Simulation summary

At the DFT (r2SCAN) level, Zn3Mn2FeSn6N12 (I-4) (remark: the magnetic order is undecided) shows a magnetic moment per formula unit of 5.67 μB.
According to hybrid DFT (HSE06), orthorhombic Ba5(BO3)3(CN) (C2221) has a magnetic moment per formula unit of 0.00 μB.
According to r²SCAN+rVV10, tetragonal Ba2CuInO3Te (P4/nmm) has a magnetic moment per formula unit of 0.00 μB.
At the DFT-PBEsol level, monoclinic barium rhodium silicide BaRh2Si9 (C2/c) shows a magnetic moment per formula unit of 0.00 μB.
At the N12 level, ZrMn2Zn3 (P4/mmm) shows a magnetic moment per formula unit of 0.00 μB.
At the DFT-PBE level, monoclinic CoAu2Cu intermetallic (C2/m) (remark: another spin order may be lower) shows a magnetic moment per formula unit of 1.73 μB.
According to DFT (r2SCAN), Ba3Ta6Si4O26 (P-62m) has a magnetic moment per formula unit of 0.00 μB.
At the DFT (r2SCAN) level, rhombohedral Zr2V3Ru intermetallic (R-3m) shows a magnetic moment per formula unit of 0.09 μB.